Simulation summary

| compound | space group | system | method | result |
|---|---|---|---|---|
| InSbSe₃ | Cmc2₁, #36 | under uniaxial strain of -1.5% in the [100] direction | MACE-MPA-0+D3(BJ) (machine-learned potential) | lowest optical phonon frequency at Γ (imaginary shown as negative) 25.09 1/cm |
| GaCa₂SbO₆ | C2/m, #12 | - | Hartree-Fock+SOC | lowest optical phonon frequency at Γ (imaginary shown as negative) 73.73 1/cm |
| CsZnTlF4 | I4mm | - | DFT (LDA) | lowest optical phonon frequency at Γ (imaginary shown as negative) 39.51 1/cm; average ε_∞ 3.107; n_avg (long-wavelength limit, mean over directions) 1.763; extraordinary minus ordinary refractive index -0.038 |
| NbMoZrN₃ | P3m1, #156 | - | DFT-PBEsol | lowest optical phonon frequency at Γ (imaginary shown as negative) 123.7 1/cm |